First-principles data

crystal, symmetry, method, result
Y2Pt2Zn, Immm, DFT (r2SCAN), ρλ product along the least favorable axis 32.1 ×10⁻¹⁶ Ω m²
Ti2Fe3Sn, P6_3/mmc, DFT (r2SCAN), ρλ product along the least favorable axis 33.6 ×10⁻¹⁶ Ω m²; transport spin polarization 49 %
Ti5CuSn3, P6_3/mcm, DFT (r2SCAN), ρλ product along the least favorable axis 35.2 ×10⁻¹⁶ Ω m²; transport spin polarization -4 %
omega-Hf, -, DFT (r2SCAN), ρλ product along the least favorable axis 18.5 ×10⁻¹⁶ Ω m²